Within PBEsol, B2AsSb in R3m is found to have a cell volume V (hexagonal axes, Z = 3) of 188.5 Å³.

Within r2SCAN, K₂Mo₂O₇ in P1̄, no. 2 is found to have a cell volume V of 351.8 Å³, a number of formula units Z of 2 and a volume per atom of 15.99 Å³.

Cd₃PbS₂Te₂ in R3m, no. 160 was studied in r2SCAN, where its cell volume V (hexagonal axes, 24 atoms) equals 769.6 Å³ and its volume per atom equals 32.07 Å³.

KBr₂Cl in R3̄m, no. 166 was studied in rSCAN, where its cell volume V (hexagonal axes) equals 544.1 Å³ and its number of atoms in the cell equals 12.

Within GFN1-xTB (tight binding), Ga₄P₂AsSb in Amm2, no. 38 is found to have a cell volume V of 389.3 Å³ and a number of formula units Z of 2.

Sc₃Hf₂N₄ in R3̄m, no. 166 was studied in r2SCAN+D3(BJ)-ATM, where its cell volume V (hexagonal axes, 27 atoms) equals 345.9 Å³.

α-TiO in C2/m, no. 12 was studied in r2SCAN, where its cell volume V equals 214.0 Å³ and its number of formula units Z equals 10.

Within r2SCAN, Y₂Co₂SiC in Immm, no. 71 is found to have a cell volume V of 198.0 Å³, a number of formula units Z of 2 and a volume per atom of 16.50 Å³.

Ac₂CuO₄ in I4/mmm, no. 139 was studied in r2SCAN+U, where its cell volume V (14 atoms) equals 204.7 Å³.

TiNi₆Ga in P4/mmm, no. 123 was studied in r2SCAN, where its cell volume V equals 89.59 Å³, its number of formula units Z equals 1 and its volume per atom equals 11.20 Å³.

LuCuSi in P63/mmc was studied in PBEsol, where its cell volume V equals 101.6 Å³, its number of atoms in the cell equals 6 and its volume per atom equals 16.94 Å³.

Within r2SCAN, Bi₄Mn₃ScO₁₂ in C2, no. 5 is found to have a cell volume V of 508.0 Å³ and a number of formula units Z of 2.

Within PBE+D3(BJ), Al₆Te₂Se₃S in Cm, no. 8 is found to have a cell volume V (24 atoms) of 631.9 Å³.

Within r2SCAN+rVV10, C₁₆H₁₄O₆Zn in P2₁, no. 4 is found to have a cell volume V of 662.3 Å³ and a number of formula units Z of 2.

Ba8Pb2Sn3Sb3O24 in Pm-3m was studied in r2SCAN, where its cell volume V equals 600.8 Å³, its number of atoms in the cell equals 40 and its volume per atom equals 15.02 Å³.

TaS₄ in P4/mcc, no. 124 was studied in PET-OMat-S (machine-learned potential), where its cell volume V equals 185.6 Å³ and its number of atoms in the cell equals 10.

Zr₂N in I4₁/amd, no. 141 was studied in r2SCAN, where its cell volume V (Z = 4) equals 197.2 Å³.

Within vdW-DF2, GeSi2C3 in Cm is found to have a cell volume V (Z = 2) of 144.5 Å³.

Within SOGGA11, AlIn₃NP₂As in Pm, no. 6 is found to have a cell volume V (Z = 1) of 174.4 Å³.

Within rigid-ion Morse (force field), Ca₃MgO₄ in Pm3̄m, no. 221 is found to have a cell volume V of 102.9 Å³ and a number of formula units Z of 1.

η-Cu2In in P63/mmc was studied in SevenNet-l3i5 (machine-learned potential), where its cell volume V (6 atoms) equals 92.58 Å³ and its volume per atom equals 15.43 Å³.

Within rVV10, Sc₂Br₄ICl in Cm, no. 8 is found to have a cell volume V of 498.7 Å³ and a number of formula units Z of 2.

ScAg₂Ga in P4/mmm, no. 123 was studied in rev-vdW-DF2, where its cell volume V equals 75.22 Å³, its number of formula units Z equals 1 and its volume per atom equals 18.80 Å³.

Hg₇S₂Se₂Te₃ in R3m, no. 160 was studied in PET-OMat-S (machine-learned potential), where its cell volume V (hexagonal axes) equals 1355 Å³, its number of atoms in the cell equals 42 and its volume per atom equals 32.27 Å³.